Computed values

formula	symmetry	theory	magnetization M [μ_B/atom]	experimental value
barium chromium rhenium oxide (BaCrReO6)	F-43m	r2SCAN+U	0.00	-
(NO2)ClO4	C2/c	r2SCAN+D4	0.00	-
lithium palladium phosphide (Li2PdP2)	I41/amd	DFT (PBEsol)	0.00	-
Sr3Fe2O5Cl2	I4/mmm	DFT (PBE)	0.00	-
potassium zinc phosphide (KZnP)	P63/mmc	DFT (PBE)	0.00	-
strontium calcium tin selenide (Sr2CaSnSe4)	Cmmm	DFT (r2SCAN)	0.00	-
W2HBr5	Amm2	r2SCAN+U+rVV10	0.00	-
Mg2Ni2In intermetallic	P4/mbm	DFT (r2SCAN)	0.00	-
LiIr2Be intermetallic	P-6m2	DFT (r2SCAN)	0.00	-
LiRaCl3	Pm-3m	DFT (r2SCAN)	0.00	-
Ni3Pt intermetallic	P63/mmc	DFT (PBE)	0.62	Ni0.75Pt0.25 (alloy): saturation moment per atom 0.44 μB
potassium beryllium hydride (KBe2H5)	P6mm	hybrid DFT (HSE06)	0.00	-
molybdenum phosphide (MoP3)	Pnma	DFT (r2SCAN)	0.00	-
cesium chromium bromide (CsCrBr3)	P21/c	r2SCAN+rVV10	0.00	-
manganese indium arsenide (MnInAs)	P4/nmm	DFT (r2SCAN)	0.00	-
Os2MnAl	Fm-3m	DFT (r2SCAN)	0.00	-